Simulation summary

| Compound | Symmetry | Theory | Result |
|---|---|---|---|
| chalcopyrite CuGaSe₂ | #122 | DFT-r2SCAN | unit cell volume (Z = 4) 349.0 Å³ |
| Hf₃FeCo₂Pt₆ | #12 | DFT-r2SCAN | unit cell volume 365.1 Å³; number of formula units Z 2 |
| Mg₄Hg₃O₇ | #139 | DFT-r2SCAN | unit cell volume (Z = 2) 336.7 Å³ |
| TaW₃ | #166 | EAM (force field) | unit cell volume (hexagonal axes) 195.3 Å³; number of atoms in the cell 12 |